{"compound": "Cu4InSn2Bi", "space_group": "Pmm2", "method": "r2SCAN meta-GGA", "volume of the conventional unit cell [Å³]": 153.6, "number of atoms in the cell": 8, "volume per atom [Å³]": 19.20}
{"compound": "Mo2RuNiSi2", "space_group": "Ima2", "method": "GGA-PBEsol", "volume of the conventional unit cell (48 atoms) [Å³]": 720.7, "volume per atom [Å³]": 15.02}
{"compound": "monoclinic GaTe", "space_group": "C2/m", "method": "PET-OMat (a learned potential that was trained on PBE), at its own relaxed structure and not DFT's", "volume of the conventional unit cell [Å³]": 838.8, "number of atoms in the cell": 24}
{"compound": "Ag2Si2O5", "space_group": "Ccc2", "method": "r2SCAN meta-GGA", "volume of the conventional unit cell [Å³]": 522.0, "number of atoms in the cell": 36}
{"compound": "Sr2CaIn4O9", "space_group": "#155", "method": "GGA-PBEsol", "volume of the conventional unit cell (hexagonal axes) [Å³]": 691.8, "number of atoms in the cell": 48}
{"compound": "GdReH9", "space_group": "P-6m2", "method": "r2SCAN meta-GGA", "volume of the conventional unit cell [Å³]": 83.49, "number of formula units Z": 1}
{"compound": "Ga2Al2Sb2O9", "space_group": "#55", "method": "r²SCAN+U", "volume of the conventional unit cell (30 atoms) [Å³]": 371.1}
{"compound": "beta-quartz germanium oxide", "space_group": "#180", "method": "AM05", "volume of the conventional unit cell (Z = 3) [Å³]": 149.3, "volume per atom [Å³]": 16.58}
{"compound": "fcc Ir", "space_group": "Fm-3m", "method": "PET-OMat-S (machine-learned potential)", "volume of the conventional unit cell (4 atoms) [Å³]": 58.06}
{"compound": "MoWO5", "space_group": "#38", "method": "CHGNet 0.3.0 (machine-learned potential)", "volume of the conventional unit cell (14 atoms) [Å³]": 199.0}
{"compound": "CsInP2Se7", "space_group": "#5", "method": "r²SCAN+rVV10", "volume of the conventional unit cell [Å³]": 654.3, "number of formula units Z": 2}
{"compound": "WMo3Se2S6", "space_group": "#187", "method": "r²SCAN+D4", "volume of the conventional unit cell [Å³]": 225.5, "number of formula units Z": 1}
{"compound": "K3ClI2", "space_group": "#164", "method": "MACE-MPA-0 (machine-learned potential)", "volume of the conventional unit cell (Z = 1) [Å³]": 246.6}
{"compound": "Fe9Co2Ni", "space_group": "#123", "method": "GGA-PBEsol", "volume of the conventional unit cell (12 atoms) [Å³]": 132.1}
{"compound": "La2In2TeSe3", "space_group": "#6", "method": "vdW-DF2", "volume of the conventional unit cell (8 atoms) [Å³]": 254.6, "volume per atom [Å³]": 31.83}
{"compound": "AlAsSiSe", "space_group": "#156", "method": "PBEsol+D3(BJ)", "volume of the conventional unit cell [Å³]": 89.52, "number of formula units Z": 1}
{"compound": "MnPO4·H2O", "space_group": "C2/c", "method": "r²SCAN+U", "volume of the conventional unit cell [Å³]": 356.4, "number of formula units Z": 4}
{"compound": "double perovskite Ca2InOsO6", "method": "r2SCAN meta-GGA", "volume of the conventional unit cell (20 atoms) [Å³]": 244.8}
{"compound": "KLiCdSe2", "space_group": "#156", "method": "r²SCAN+rVV10", "volume of the conventional unit cell (Z = 1) [Å³]": 128.6}
{"compound": "Sc3TaO7", "space_group": "C2221", "method": "r2SCAN meta-GGA", "volume of the conventional unit cell (44 atoms) [Å³]": 515.9}
{"compound": "NbMo", "space_group": "#65", "method": "PET-OMat-S (machine-learned potential)", "volume of the conventional unit cell [Å³]": 203.9, "number of formula units Z": 6}
{"compound": "GaAlB2P4", "space_group": "Pm", "method": "GGA-PBEsol", "volume of the conventional unit cell [Å³]": 125.8, "number of formula units Z": 1}
{"compound": "Co4NiCu3", "space_group": "R-3m", "method": "PET-OMat-S (machine-learned potential)", "volume of the conventional unit cell (hexagonal axes) [Å³]": 268.1, "number of atoms in the cell": 24, "volume per atom [Å³]": 11.17}
{"compound": "PbBr2 (lead dibromide)", "space_group": "#64", "method": "DFT-LDA", "volume of the conventional unit cell [Å³]": 396.7, "number of formula units Z": 4}